Simulation summary

Q: What does DFT (HSE06) give for Fe9O10 (P-1) (start: HSE06)?
A: The HSE06 band gap before the G0W0 quasiparticle correction is 1.72 eV.